Computed values

YPdF7 (space group P21/c)
functional: HSE06
calculated electronic band gap: 4.1 eV

SmPd2Ge (space group Pnma)
functional: r²SCAN
remark: 4f levels left out
calculated electronic band gap: 0.0 eV

orthorhombic InAsO4 (space group Cmmm)
functional: HSE06
calculated electronic band gap: 1.9 eV

orthorhombic Rb3AuAt2 (space group Immm)
functional: r2SCAN+rVV10
calculated electronic band gap: 3.6 eV